{"compound": "InZnPt₂", "space_group": "P4/mmm, tetragonal", "method": "r2SCAN", "unscreened plasma energy of free electrons [eV]": 6.52, "least unscreened plasma energy over polarisations [eV]": 5.89, "lowest plasmon [eV]": 14.04, "plasmonic quality −ε1/ε2 at 633 nm": 0.32, "sunlight absorbed by an opaque piece [%]": 37, "daylight through a 10 nm film [%]": 38}